DFT results

Formula & Symmetry & Case & Theory & Electron effective mass [m_e] \\
\hline
Zn$_2$Cd$_2$Se$_3$Te & C2 & (001) plane strained biaxially by +0.5% & GGA-PBEsol & 0.06 \\
C$_{10}$H$_{19}$Cl$_2$N$_5$O$_2$ & P2$_1$ & - & r2SCAN+rVV10 & 15.00 \\
FrFe(SO4)2 & P-3 & - & r2SCAN+U & 8.80 \\
C$_4$H$_{10}$HgS$_2$ & C2/c & - & r2SCAN+rVV10 & 3.30 \\
copper(II) niobate (CuNb$_2$O$_6$) & C2/m & - & r²SCAN & 4.10 \\
Mo$_2$InYO$_8$ & P-3m1 & - & r2SCAN+U & 1.60 \\
C16H19BrFeO3 & P21 & - & r2SCAN+rVV10 & 27.00 \\
TlMgAsCl$_6$ & P312 & - & r²SCAN & 1.55 \\
RuRb$_2$Cl$_2$F$_4$ & C2/m & - & r2SCAN+rVV10 & 11.00 \\
FeZnCuLaO$_6$ & Pc & - & r2SCAN+U & 1.40 \\
tungsten(IV) telluride (WTe$_2$) & P-6m2 & - & r2SCAN+rVV10 & 0.51 \\
InCs$_2$Cl$_5$ & P4/mmm & uniaxial strain ε = +1% along [100] & r²SCAN & 0.66 \\